[r2SCAN] monoclinic Cd2P6O17 (space group P21/c): electron DOS effective mass = 0.55 mₑ, effective density of states in the conduction band at 300 K = 1e+19 cm⁻³, spacing of the two lowest CBs = 0.23 eV, hole effective mass m_h* = 5.8 mₑ, m_h* (DOS) = 7.6 mₑ, valence band effective density of states N_v at 300 K = 5.2e+20 cm⁻³
[r2SCAN+rVV10] orthorhombic C7H5N5O3 (space group Pnma): electron DOS effective mass = 2.1 mₑ, effective density of states in the conduction band at 300 K = 7.5e+19 cm⁻³, spacing of the two lowest CBs = 0.00 eV, hole effective mass m_h* = 7.6 mₑ, m_h* (DOS) = 5.8 mₑ, valence band effective density of states N_v at 300 K = 3.5e+20 cm⁻³
[r2SCAN] tetragonal Ge3O4 (space group P42/mbc): electron DOS effective mass = 0.38 mₑ, effective density of states in the conduction band at 300 K = 5.9e+18 cm⁻³, spacing of the two lowest CBs = 0.15 eV, hole effective mass m_h* = 2.1 mₑ, m_h* (DOS) = 5.3 mₑ, valence band effective density of states N_v at 300 K = 3.1e+20 cm⁻³
[r2SCAN] tetragonal Cs2Th(PO4)2 (space group I41/amd): electron DOS effective mass = 0.66 mₑ, effective density of states in the conduction band at 300 K = 1.3e+19 cm⁻³, spacing of the two lowest CBs = 1.11 eV, hole effective mass m_h* = 2.7 mₑ, m_h* (DOS) = 7.7 mₑ, valence band effective density of states N_v at 300 K = 5.4e+20 cm⁻³
[r2SCAN] orthorhombic Mg2UTeO8 (space group Cmmm): electron DOS effective mass = 19 mₑ, effective density of states in the conduction band at 300 K = 2e+21 cm⁻³, spacing of the two lowest CBs = 0.15 eV, hole effective mass m_h* = 2.2 mₑ, m_h* (DOS) = 2.4 mₑ, valence band effective density of states N_v at 300 K = 9.1e+19 cm⁻³
[r2SCAN+rVV10] monoclinic HgBrF5 (space group C2/c): electron DOS effective mass = 1.9 mₑ, effective density of states in the conduction band at 300 K = 6.3e+19 cm⁻³, spacing of the two lowest CBs = 1.28 eV, hole effective mass m_h* = 2.1 mₑ, m_h* (DOS) = 2.0 mₑ, valence band effective density of states N_v at 300 K = 7e+19 cm⁻³
[r2SCAN+rVV10] trigonal Rb3Li2PuBr9 (space group P-3m1): electron DOS effective mass = 9.1 mₑ, effective density of states in the conduction band at 300 K = 6.9e+20 cm⁻³, CB1–CB2 separation within the CBM spin channel = 0.17 eV, hole effective mass m_h* = 2.2 mₑ, m_h* (DOS) = 4.7 mₑ, valence band effective density of states N_v at 300 K = 2.5e+20 cm⁻³
[r2SCAN] orthorhombic RbBi3O4Br2 (space group Amm2): electron DOS effective mass = 1.2 mₑ, effective density of states in the conduction band at 300 K = 3.5e+19 cm⁻³, spacing of the two lowest CBs = 0.94 eV, hole effective mass m_h* = 2.2 mₑ, m_h* (DOS) = 6.3 mₑ, valence band effective density of states N_v at 300 K = 3.9e+20 cm⁻³
[r2SCAN+rVV10] monoclinic K2CeS3 (space group C2/m): electron DOS effective mass = 28 mₑ, effective density of states in the conduction band at 300 K = 3.7e+21 cm⁻³, spacing of the two lowest CBs = 0.00 eV, hole effective mass m_h* = 5.2 mₑ, m_h* (DOS) = 9.5 mₑ, valence band effective density of states N_v at 300 K = 7.3e+20 cm⁻³
[r2SCAN] tetragonal LiNdTiO4 (space group P4/nmm): electron DOS effective mass = 2.4 mₑ, effective density of states in the conduction band at 300 K = 9.6e+19 cm⁻³, spacing of the two lowest CBs = 0.00 eV, hole effective mass m_h* = 3.9 mₑ, m_h* (DOS) = 12 mₑ, valence band effective density of states N_v at 300 K = 9.8e+20 cm⁻³
[r2SCAN+rVV10] orthorhombic Ba3SrPtBi2 (space group Immm): electron DOS effective mass = 1.1 mₑ, effective density of states in the conduction band at 300 K = 2.8e+19 cm⁻³, spacing of the two lowest CBs = 0.09 eV, hole effective mass m_h* = 1.0 mₑ, m_h* (DOS) = 3.3 mₑ, valence band effective density of states N_v at 300 K = 1.5e+20 cm⁻³
[r2SCAN+rVV10] monoclinic CaAgZnCl5 (space group C2/c): electron DOS effective mass = 0.45 mₑ, effective density of states in the conduction band at 300 K = 7.7e+18 cm⁻³, spacing of the two lowest CBs = 1.30 eV, hole effective mass m_h* = 6.4 mₑ, m_h* (DOS) = 7.6 mₑ, valence band effective density of states N_v at 300 K = 5.3e+20 cm⁻³
[r2SCAN+rVV10] orthorhombic Pb3O(BO3)F (space group Pbcm): electron DOS effective mass = 0.87 mₑ, effective density of states in the conduction band at 300 K = 2e+19 cm⁻³, spacing of the two lowest CBs = 0.42 eV, hole effective mass m_h* = 1.6 mₑ, m_h* (DOS) = 1.8 mₑ, valence band effective density of states N_v at 300 K = 5.9e+19 cm⁻³
[r2SCAN] rhombohedral MgHfO3 (space group R3c): electron DOS effective mass = 8.4 mₑ, effective density of states in the conduction band at 300 K = 6.1e+20 cm⁻³, spacing of the two lowest CBs = 0.00 eV, hole effective mass m_h* = 3.3 mₑ, m_h* (DOS) = 7.6 mₑ, valence band effective density of states N_v at 300 K = 5.3e+20 cm⁻³
[r2SCAN+rVV10] orthorhombic POF (space group Pna21): electron DOS effective mass = 1.2 mₑ, effective density of states in the conduction band at 300 K = 3.4e+19 cm⁻³, spacing of the two lowest CBs = 0.22 eV, hole effective mass m_h* = 1.1 mₑ, m_h* (DOS) = 1.6 mₑ, valence band effective density of states N_v at 300 K = 4.9e+19 cm⁻³
[r2SCAN+rVV10] orthorhombic Rb2CoTe2 (space group Ibam): electron DOS effective mass = 14 mₑ, effective density of states in the conduction band at 300 K = 1.3e+21 cm⁻³, CB1–CB2 separation within the CBM spin channel = 0.03 eV, hole effective mass m_h* = 3.4 mₑ, m_h* (DOS) = 7.9 mₑ, valence band effective density of states N_v at 300 K = 5.6e+20 cm⁻³
[r2SCAN+rVV10] triclinic TaH6C2O2Br3 (space group P-1): electron DOS effective mass = 17 mₑ, effective density of states in the conduction band at 300 K = 1.7e+21 cm⁻³, spacing of the two lowest CBs = 0.00 eV, hole effective mass m_h* = 9.1 mₑ, m_h* (DOS) = 8.2 mₑ, valence band effective density of states N_v at 300 K = 5.9e+20 cm⁻³
[r2SCAN+U] triclinic CaFeV(P2O7)2 (space group P1): electron DOS effective mass = 16 mₑ, effective density of states in the conduction band at 300 K = 1.6e+21 cm⁻³, CB1–CB2 separation within the CBM spin channel = 0.01 eV, energy separation to the opposite-spin conduction band minimum = 1.95 eV, hole effective mass m_h* = 21 mₑ, m_h* (DOS) = 9.3 mₑ
[r2SCAN] monoclinic Rb2KDyF6 (space group P21/c): electron DOS effective mass = 0.54 mₑ, effective density of states in the conduction band at 300 K = 9.8e+18 cm⁻³, spacing of the two lowest CBs = 1.77 eV, hole effective mass m_h* = 48 mₑ, m_h* (DOS) = 33 mₑ, valence band effective density of states N_v at 300 K = 4.7e+21 cm⁻³
[r2SCAN] cubic double perovskite Ba2LuBiO6: electron DOS effective mass = 0.33 mₑ, effective density of states in the conduction band at 300 K = 4.7e+18 cm⁻³, spacing of the two lowest CBs = 2.82 eV, hole effective mass m_h* = 1.2 mₑ, m_h* (DOS) = 11 mₑ, valence band effective density of states N_v at 300 K = 9e+20 cm⁻³
[r2SCAN+U] monoclinic MgFeSi2O6 (space group C2/c): electron DOS effective mass = 0.44 mₑ, effective density of states in the conduction band at 300 K = 7.4e+18 cm⁻³, CB1–CB2 separation within the CBM spin channel = 0.22 eV, hole effective mass m_h* = 29 mₑ, m_h* (DOS) = 14 mₑ, valence band effective density of states N_v at 300 K = 1.3e+21 cm⁻³
[r2SCAN+rVV10] monoclinic C10H12CuN4O4 (space group P21/c): electron DOS effective mass = 20 mₑ, effective density of states in the conduction band at 300 K = 2.2e+21 cm⁻³, CB1–CB2 separation within the CBM spin channel = 0.00 eV, m_h* (DOS) = 18 mₑ, valence band effective density of states N_v at 300 K = 1.9e+21 cm⁻³, ΔE to next VB (same spin) = 0.00 eV
[r2SCAN+rVV10] triclinic C15H13N3OS2 (space group P-1): electron DOS effective mass = 3.8 mₑ, effective density of states in the conduction band at 300 K = 1.9e+20 cm⁻³, spacing of the two lowest CBs = 0.12 eV, hole effective mass m_h* = 7.3 mₑ, m_h* (DOS) = 7.7 mₑ, valence band effective density of states N_v at 300 K = 5.4e+20 cm⁻³
[r2SCAN] monoclinic Li2YbGeOS3 (space group Cm): electron DOS effective mass = 0.85 mₑ, effective density of states in the conduction band at 300 K = 2e+19 cm⁻³, spacing of the two lowest CBs = 1.19 eV, splitting of the top two valence bands = 0.00 eV